Calculated properties

[r2SCAN] CaGa4O7 (C2/c): slope of ω(P) for the highest-energy phonon = 6.0 cm-1/GPa, Grüneisen parameter of the highest-frequency mode = 0.85, min. Grüneisen γ (modes ≥ 50 cm-1) = -4.5, volumetric elastic modulus = 113 GPa
[vdW-DF-cx] lithium yttrium telluride (LiYTe2) (#123): bulk elastic modulus = 51 GPa